First-principles data

HSE06+BSE gives Li4SSe (P4/mmm, no. 123) a n_BSE(589 nm) of 2.261.

G0W0+BSE gives Mg4HfGe3O12 (P-1, no. 2) a n_BSE(589 nm) of 1.911.

HSE06+BSE gives wurtzite GeC (P63mc) a n_BSE(589 nm) of 2.846.

HSE06+BSE predicts that post-perovskite MgGeO3 (under uniaxial strain of +2.25% in the [010] direction) has a n_BSE(589 nm) of 1.998. Experimentally, unstrained MgGeO3 (phase not stated) has a refractive index of 1.759 (at 589 nm, greatest principal value).

G0W0+BSE gives GaSF (P3m1) (at 0.5 GPa) a n_BSE(589 nm) of 2.076.

HSE06+BSE predicts that GaAl4N5 (I4/m, no. 87) has a n_BSE(589 nm) of 2.345.

HSE06+BSE gives C (C2/m, no. 12) a n_BSE(589 nm) of 2.455. In the lab, C (diamond, Fd-3m) shows a refractive index of 2.417 (average index).